Formula; Space group; Functional; Result
platinum monoboride; P-3m1; r2SCAN+SOC; volume of the conventional unit cell (Z = 2) 46.33 Å³
RbY2F7; Cmmm; r²SCAN; "unit cell volume 344.6 Å³; number of formula units Z 2"
NaCuTe; Pnma; HSEsol; "unit cell volume 257.4 Å³; number of formula units Z 4"
ordered CdS0.8Te0.2; I-4m2; GGA-PBEsol; "cell volume V 528.1 Å³; number of atoms in the cell 20"
spinel CuCr2Se4; -; SevenNet-l3i5 (machine-learned potential); "unit cell volume 1126 Å³; number of atoms in the cell 56"
Sr2Ag2S2Se; C2/m; GGA-PBEsol; "unit cell volume (Z = 2) 340.9 Å³; volume per atom 24.35 Å³"
MgTiIrGa; F-43m; vdW-DF3-opt1; "volume of the conventional unit cell (16 atoms) 236.2 Å³; volume per atom 14.76 Å³"
HfRu2Si; Fm-3m; LAK; "cell volume V 238.4 Å³; number of formula units Z 4; volume per atom 14.90 Å³"
KNO2; Imm2; DFT-LDA; cell volume V (Z = 2) 134.4 Å³
Li2CuSb; Fm-3m; vdW-DF-cx; unit cell volume (16 atoms) 249.9 Å³
Mg2Be2ON2; R-3m; r2SCAN+rVV10; volume of the unit cell (hexagonal axes, Z = 3) 168.4 Å³
CaPbCu6Al8O24; Pm-3; r²SCAN; unit cell volume (40 atoms) 360.0 Å³